Compound & Space group & Theory & Result \\
\hline
C40 molybdenum disilicide & - & GGA-PBE & unit-cell volume (9 atoms) 121.6 Å³ \\
SnBi2P2I2 & R3m & PBE+D3(BJ) & unit-cell volume (hexagonal axes, 21 atoms) 598.3 Å³ \\
Sr2AuCuAs2 & P-6m2 & r2SCAN meta-GGA & unit cell volume 142.2 Å³; number of atoms in the cell 6; volume per atom 23.69 Å³ \\
EuNi2Ru2B4 & P-4 & GGA-PBE & cell volume V 211.3 Å³; number of formula units Z 2 \\
LuRhPtSn & F-43m & r2SCAN meta-GGA & cell volume (Z = 4) 288.5 Å³; volume per atom 18.03 Å³ \\
Tl2TeI6 & P21/c & DFT-LDA & unit-cell volume (18 atoms) 658.6 Å³ \\
VCo2B & Pnma & r2SCAN meta-GGA & conventional cell volume (Z = 4) 152.8 Å³; volume per atom 9.550 Å³ \\
Ga2SeTeS & Cc & PET-OMat-S (machine-learned potential) & unit cell volume (20 atoms) 547.2 Å³ \\
LuYAl2O6 & P-3m1 & MACE-MPA-0+D3(BJ) (machine-learned potential) & unit cell volume (Z = 1) 115.1 Å³ \\
Cs2Rb2HgBi2 & R-3m & r²SCAN+D3(BJ)-ATM & conventional cell volume (hexagonal axes) 1132 Å³; number of formula units Z 3 \\
B2TeO6 & R-3 & r²SCAN+rVV10 & cell volume V (hexagonal axes) 297.3 Å³; number of formula units Z 3; volume per atom 11.01 Å³ \\
HfWN2 & P-6m2 & SevenNet-l3i5 (machine-learned potential) & unit cell volume (Z = 1) 45.10 Å³ \\
RbCsHgTe & F-43m & r²SCAN+D3(BJ) & unit cell volume (Z = 4) 666.3 Å³ \\
Gd2ScH3S3 & P-62m & r2SCAN meta-GGA & cell volume V (9 atoms) 131.7 Å³; volume per atom 14.63 Å³ \\
Sb2Te3 & C2/m & r²SCAN+D4 & unit-cell volume 675.8 Å³; number of formula units Z 4 \\
NiTeO4 & P21/c & r2SCAN meta-GGA & unit-cell volume (Z = 2) 131.3 Å³ \\
ZrMoGeS6 & P3m1 & DFT-LDA & unit cell volume 163.6 Å³; number of formula units Z 1 \\
Bi7GeRu16O48 & P-31m & r2SCAN meta-GGA & unit-cell volume 884.9 Å³; number of atoms in the cell 72; volume per atom 12.29 Å³ \\
LiCuCN2 & Cmme & r2SCAN meta-GGA & unit cell volume 262.2 Å³; number of formula units Z 4 \\
Ba2SSe & R-3m & PET-OMAD-S (machine-learned potential) & unit cell volume (hexagonal axes) 402.7 Å³; number of formula units Z 3 \\
ordered Sc0.25Ga0.75N & Pm-3m & SevenNet-0 (machine-learned potential) & cell volume (8 atoms) 82.51 Å³ \\
K3Ta2AsSe11 & Cc & GGA-PBEsol & cell volume 1853 Å³; number of atoms in the cell 68 \\
Li3Rh6Si2Ge & Immm & r2SCAN meta-GGA & unit cell volume (Z = 2) 290.0 Å³ \\
BaZnH2O2At2 & Cm & PET-MAD-S 1.6+D3(BJ) (machine-learned potential) & unit-cell volume (16 atoms) 374.3 Å³ \\
Y2Sc2InGa2N7 & Imm2 & GGA-PBEsol & unit cell volume 331.4 Å³; number of atoms in the cell 28; volume per atom 11.84 Å³ \\
Cu3Au3Zn8 & P-1 & r2SCAN meta-GGA & volume of the unit cell (14 atoms) 209.4 Å³ \\
Ti5Ru6Sb & Immm & SevenNet-l3i5 (machine-learned potential) & unit cell volume 359.9 Å³; number of formula units Z 2; volume per atom 14.99 Å³ \\
magnesium peroxide & Pnnm & r2SCAN meta-GGA & unit cell volume (Z = 2) 57.48 Å³ \\
Nb3AsP2 & Imm2 & PET-OMat-S (machine-learned potential) & unit cell volume (Z = 4) 401.5 Å³ \\
Mn4OF8 & Cc & r²SCAN+U & unit cell volume (Z = 4) 711.4 Å³ \\
BeZn3S3Se & R3m & PET-OMAD-S (machine-learned potential) & volume of the unit cell (hexagonal axes, Z = 3) 449.0 Å³ \\
Zr4N2O5 & I4cm & GGA-PBEsol & volume of the conventional unit cell (Z = 8) 1035 Å³; volume per atom 11.76 Å³ \\